DFT results

Task: estimate the r²SCAN result for the CaPdO3 (011) surface (space group Cmcm).
Answer: surface energy 1.49 J/m²

Q: What does r²SCAN give for the (100) surface of Co8N (space group Fm-3m)?
A: The surface energy is 2.08 J/m².